Computed values

Calculations on AlCrF5 (space group C2/c) with r2SCAN+rVV10 yield a volume of the conventional unit cell of 327.6 Å³, a number of formula units Z of 4 and a volume per atom of 11.70 Å³.

Calculations on MoRu3 (space group P63/mmc) with r2SCAN+rVV10 yield a unit cell volume of 110.9 Å³ and a number of formula units Z of 2.